DFT results

## VTaGe [P4/nmm, #129]
r2SCAN results
mean interband ε2 from 800 to 2500 nm: 41

## ZnFe14V [Cmmm, #65]
r²SCAN + SOC results
magnetic anisotropy constant: 0.28 MJ/m³
magnetic anisotropy energy: 0.022 meV per magnetic atom
magnetic anisotropy field: 0.34 T
magnetic hardness parameter: 0.29
bound on the energy product: 465 kJ/m³
spin magnetisation: 2.06 T

## Ru3V2Si2 [R3m, #160]
HSE06 results
calculated band gap: 0.76 eV

## RbEuSe2O8 [C2/m, #12]
r2SCAN results
site moments (Eu): 5.95 μB

## CrMgSi2O6 [Pbca, #61]
HSE06 results
sizes of the largest moments within atomic spheres (Cr): 3.15 μB

## Ag3Pt2Pd3 [Immm, #71]
r2SCAN results
absorption of a small sphere in water (400 to 700 nm): 19 μm²/μm³
absorption of a small sphere in water (700 to 1350 nm): 4.0 μm²/μm³

## NdSm3S6 [P21/m]
r²SCAN+rVV10 results
nearest neighbours (Sm–S): 2.71 Å
nearest neighbours (Nd–S): 2.90 Å

## Ge4As2Te7 [R-3m, #166]
r²SCAN+rVV10 results
electron density of states mass: 1.1 m_e
effective density of conduction states at 300 K: 2.9e+19 per cm³
distance to the next conduction band: 0.00 eV
hole mass: 0.13 m_e
hole density of states mass: 0.19 m_e
effective density of valence states at 300 K: 2e+18 per cm³